Calculated properties

We ran HISS on HfZrMoCu [P4mm] and found that its volume of the conventional unit cell (Z = 1) is 72.25 Å³ and its volume per atom is 18.06 Å³.
We ran r²SCAN on CaBiTaO6 [P-31c] and found that its conventional cell volume (Z = 2) is 253.4 Å³.
When Pr7Hg3 [P6_3mc] is calculated with r²SCAN, the conventional cell volume is 659.0 Å³ and the number of formula units Z is 2.
When Ba2PbS3 [P-3m1] is calculated with SCAN+rVV10, the volume of the conventional unit cell (Z = 1) is 182.5 Å³ and the volume per atom is 30.42 Å³.
When AgPb5Br12 [C2/m] is calculated with r²SCAN+rVV10, the unit cell volume is 1222 Å³ and the number of atoms in the cell is 36.
When Nb6AsSeS6 [Pm] is calculated with r²SCAN, the cell volume V (14 atoms) is 255.6 Å³.
We ran SG4 on InGa5NPBi4 [Pmm2] and found that its cell volume (Z = 1) is 311.0 Å³.
When SiGe3 [P3m1] is calculated with GGA-PBEsol, the conventional cell volume is 263.8 Å³ and the number of formula units Z is 3.
We ran SevenNet-0 (machine-learned potential) on LaLuK2F8 [P4/mmm] and found that its unit-cell volume is 388.5 Å³ and its number of atoms in the cell is 24.
We ran HSE on Cs3KBeBi2 [R3m] and found that its unit cell volume (hexagonal axes, Z = 3) is 1065 Å³ and its volume per atom is 50.73 Å³.
We ran WC on Nb2IrPd [P4/mmm] and found that its unit cell volume is 62.98 Å³ and its number of atoms in the cell is 4.
When LuAcS3 [Pnma] is calculated with r²SCAN, the cell volume V is 479.8 Å³ and the number of atoms in the cell is 20.
We ran GGA-PBE on MnCoNi6 [P4/mmm] and found that its cell volume (Z = 1) is 89.47 Å³ and its volume per atom is 11.18 Å³.
When NdTl [Pm-3m] is calculated with r²SCAN, the unit-cell volume (Z = 1) is 58.76 Å³ and the volume per atom is 29.38 Å³.
We ran GGA-PBEsol on PbBe3S3Se [Pmm2] and found that its cell volume (8 atoms) is 148.7 Å³.
We ran r²SCAN+rVV10 on HoAgSb2 [P4/nmm] and found that its unit cell volume is 191.4 Å³ and its number of formula units Z is 2.